DFT results

Calculations on tetragonal PbAl8 (I4/mmm) with r²SCAN yield a volume of the unit cell of 321.6 Å³ and a number of formula units Z of 2. With r2SCANh, we obtain for trigonal Y6Ge2RuS14 (P3) a unit cell volume of 482.5 Å³ and a number of formula units Z of 1. With OFR2, we obtain for B2 CoFe a unit cell volume of 22.26 Å³ and a number of atoms in the cell of 2. With r²SCAN, we obtain for Ga4As3N (P-43m) a volume of the conventional unit cell of 155.2 Å³ and a number of atoms in the cell of 8.